DFT results

r2SCAN+U gives Nb3 O8 V1 (Cm) a stiffness coefficient c46 of -0.1 GPa.
r2SCAN+rVV10 predicts that Sr2ZnInN (P21/m) has a stiffness coefficient c44 of 18.7 GPa, a stiffness coefficient c55 of 16.2 GPa, a stiffness coefficient c66 of 22.7 GPa, a stiffness coefficient c15 of -2.4 GPa, a stiffness coefficient c25 of -1.6 GPa and a stiffness coefficient c35 of 9.5 GPa.
r2SCAN+U gives Bi2 Mn1 O6 Sc1 (C2/c) a stiffness coefficient c44 of 51.9 GPa, a stiffness coefficient c55 of 66.2 GPa, a stiffness coefficient c66 of 59.0 GPa, a stiffness coefficient c15 of 7.4 GPa, a stiffness coefficient c25 of -4.8 GPa and a stiffness coefficient c35 of -19.8 GPa.
DFT-r2SCAN predicts that Al2 Au4 Sc1 Ti1 (P4/mmm) has a stiffness coefficient c11 of 203 GPa, a stiffness coefficient c12 of 88.2 GPa, a stiffness coefficient c13 of 133 GPa, a stiffness coefficient c33 of 159 GPa, a stiffness coefficient c44 of 57.7 GPa and a stiffness coefficient c66 of 12.1 GPa.
DFT-r2SCAN gives ScVGe (I4/mmm) a stiffness coefficient c11 of 126 GPa, a stiffness coefficient c12 of 83.2 GPa, a stiffness coefficient c13 of 63.3 GPa, a stiffness coefficient c33 of 216 GPa, a stiffness coefficient c44 of 74.7 GPa and a stiffness coefficient c66 of 102 GPa.
DFT-r2SCAN predicts that H16 Mg6 V1 (Fm-3m) has a stiffness coefficient c11 of 127 GPa, a stiffness coefficient c12 of 23.6 GPa and a stiffness coefficient c44 of 32.3 GPa.
r2SCAN+rVV10 gives C5H11CoNO7S (P2_1) a stiffness coefficient c46 of -0.6 GPa.
r2SCAN+U predicts that Mg7NiSi4O16 (P-1) has a stiffness coefficient c45 of -0.2 GPa, a stiffness coefficient c46 of 0.1 GPa and a stiffness coefficient c56 of -0.4 GPa.
DFT-r2SCAN gives Bi4 Cu3 O14 V2 (P-1) a stiffness coefficient c24 of -5.4 GPa, a stiffness coefficient c25 of 16.5 GPa, a stiffness coefficient c26 of 2.7 GPa, a stiffness coefficient c34 of -8.9 GPa, a stiffness coefficient c35 of 17.7 GPa and a stiffness coefficient c36 of 5.2 GPa.
DFT-r2SCAN gives Cr1 V7 (I4/mmm) (remark: elastically unstable) a stiffness coefficient c11 of 176 GPa, a stiffness coefficient c12 of 192 GPa, a stiffness coefficient c13 of 105 GPa, a stiffness coefficient c33 of 234 GPa, a stiffness coefficient c44 of 8.4 GPa and a stiffness coefficient c66 of 71.5 GPa.
DFT-r2SCAN gives half-Heusler MgAuSn a stiffness coefficient c11 of 113 GPa, a stiffness coefficient c12 of 62.9 GPa and a stiffness coefficient c44 of 34.3 GPa.
DFT-r2SCAN predicts that Ta3W (P4/mmm) has a stiffness coefficient c11 of 324 GPa, a stiffness coefficient c12 of 184 GPa, a stiffness coefficient c13 of 180 GPa, a stiffness coefficient c33 of 324 GPa, a stiffness coefficient c44 of 68.4 GPa and a stiffness coefficient c66 of 70.4 GPa.
DFT-r2SCAN gives Ca1 Ga1 Rh2 Y1 (Imm2) a stiffness coefficient c11 of 167 GPa, a stiffness coefficient c12 of 94.0 GPa, a stiffness coefficient c13 of 71.2 GPa, a stiffness coefficient c22 of 176 GPa, a stiffness coefficient c23 of 43.6 GPa and a stiffness coefficient c33 of 136 GPa.
DFT-r2SCAN gives Si4 W3 Zr2 (P2_1/c) a stiffness coefficient c46 of -6.2 GPa.
DFT-r2SCAN predicts that Co3 Ru1 V2 (Cmmm) has a stiffness coefficient c44 of 154 GPa, a stiffness coefficient c55 of 172 GPa and a stiffness coefficient c66 of 145 GPa.
DFT-r2SCAN gives Hf5 N5 Sc1 (C2/m) a stiffness coefficient c46 of -0.6 GPa.
r2SCAN+rVV10 predicts that (NH4)2SrFe(CN)6 (P2_1/c) has a stiffness coefficient c44 of 8.1 GPa, a stiffness coefficient c55 of 8.5 GPa, a stiffness coefficient c66 of 16.7 GPa, a stiffness coefficient c15 of 0.6 GPa, a stiffness coefficient c25 of -0.3 GPa and a stiffness coefficient c35 of 2.0 GPa.
DFT-r2SCAN gives ScNi4Zn8 (I4/mmm) a stiffness coefficient c11 of 252 GPa, a stiffness coefficient c12 of 66.4 GPa, a stiffness coefficient c13 of 72.7 GPa, a stiffness coefficient c33 of 233 GPa, a stiffness coefficient c44 of 54.7 GPa and a stiffness coefficient c66 of 27.6 GPa.
DFT-r2SCAN predicts that Al3 Ga1 Sc4 (R-3m) has a stiffness coefficient c11 of 178 GPa, a stiffness coefficient c12 of 47.7 GPa, a stiffness coefficient c13 of 18.9 GPa, a stiffness coefficient c33 of 207 GPa, a stiffness coefficient c44 of 39.8 GPa and a stiffness coefficient c14 of -37.6 GPa.
DFT-r2SCAN gives Dy3 O7 Re1 (C222_1) a stiffness coefficient c11 of 203 GPa, a stiffness coefficient c12 of 90.8 GPa, a stiffness coefficient c13 of 110 GPa, a stiffness coefficient c22 of 311 GPa, a stiffness coefficient c23 of 129 GPa and a stiffness coefficient c33 of 317 GPa.
DFT-r2SCAN predicts that Au1 Ca1 In1 (Pnma) has a stiffness coefficient c11 of 88.1 GPa, a stiffness coefficient c12 of 38.3 GPa, a stiffness coefficient c13 of 45.8 GPa, a stiffness coefficient c22 of 103 GPa, a stiffness coefficient c23 of 66.0 GPa and a stiffness coefficient c33 of 99.7 GPa.
DFT-r2SCAN predicts that Bi1 O6 Pd3 (Cmmm) has a stiffness coefficient c11 of 323 GPa, a stiffness coefficient c12 of 157 GPa, a stiffness coefficient c13 of 138 GPa, a stiffness coefficient c22 of 304 GPa, a stiffness coefficient c23 of 148 GPa and a stiffness coefficient c33 of 210 GPa.
DFT-r2SCAN gives BaZn2(BO3)2 (P212121) a stiffness coefficient c11 of 161 GPa, a stiffness coefficient c12 of 53.8 GPa, a stiffness coefficient c13 of 58.5 GPa, a stiffness coefficient c22 of 77.6 GPa, a stiffness coefficient c23 of 75.0 GPa and a stiffness coefficient c33 of 119 GPa.
DFT-r2SCAN predicts that Ca3 Pd2 (R-3) has a stiffness coefficient c15 of -1.6 GPa.
DFT-r2SCAN gives La2SiO5 (P21/c) a stiffness coefficient c11 of 167 GPa, a stiffness coefficient c12 of 66.8 GPa, a stiffness coefficient c13 of 68.9 GPa, a stiffness coefficient c22 of 161 GPa, a stiffness coefficient c23 of 62.6 GPa and a stiffness coefficient c33 of 141 GPa.
DFT-r2SCAN predicts that Cu1 O8 W2 Zn1 (P1) has a stiffness coefficient c11 of 211 GPa, a stiffness coefficient c12 of 119 GPa, a stiffness coefficient c13 of 95.5 GPa, a stiffness coefficient c22 of 293 GPa, a stiffness coefficient c23 of 117 GPa and a stiffness coefficient c33 of 183 GPa.
DFT-r2SCAN predicts that Ba1 F5 Ga1 (P2_12_12_1) has a stiffness coefficient c44 of 24.7 GPa, a stiffness coefficient c55 of 24.5 GPa and a stiffness coefficient c66 of 40.3 GPa.
DFT-r2SCAN predicts that Au1 Ni2 Sn4 (R-3m) has a stiffness coefficient c11 of 156 GPa, a stiffness coefficient c12 of 76.7 GPa, a stiffness coefficient c13 of 65.3 GPa, a stiffness coefficient c33 of 179 GPa, a stiffness coefficient c44 of 44.2 GPa and a stiffness coefficient c14 of -10.6 GPa.
DFT-r2SCAN predicts that Co1 Sc1 Ti1 (P-62m) has a stiffness coefficient c11 of 155 GPa, a stiffness coefficient c12 of 119 GPa, a stiffness coefficient c13 of 87.6 GPa, a stiffness coefficient c33 of 162 GPa and a stiffness coefficient c44 of 37.3 GPa.
DFT-r2SCAN gives RbCuPdSe5 (P21/m) a stiffness coefficient c44 of 7.6 GPa, a stiffness coefficient c55 of 18.2 GPa, a stiffness coefficient c66 of 16.3 GPa, a stiffness coefficient c15 of 2.7 GPa, a stiffness coefficient c25 of 7.3 GPa and a stiffness coefficient c35 of -3.4 GPa.
DFT-r2SCAN predicts that fergusonite yttrium orthoniobate (C2/c) has a stiffness coefficient c11 of 234 GPa, a stiffness coefficient c12 of 75.6 GPa, a stiffness coefficient c13 of 153 GPa, a stiffness coefficient c22 of 232 GPa, a stiffness coefficient c23 of 89.2 GPa and a stiffness coefficient c33 of 278 GPa.
DFT-r2SCAN predicts that Al4 Ga2 Pt1 Y1 (P4/mmm) has a stiffness coefficient c11 of 185 GPa, a stiffness coefficient c12 of 47.9 GPa, a stiffness coefficient c13 of 80.2 GPa, a stiffness coefficient c33 of 155 GPa, a stiffness coefficient c44 of 66.4 GPa and a stiffness coefficient c66 of 47.9 GPa.